Task: estimate the r2SCAN meta-GGA result for TiFeP (P-62m).
Answer: unit-cell volume 112.5 Å³ and number of atoms in the cell 9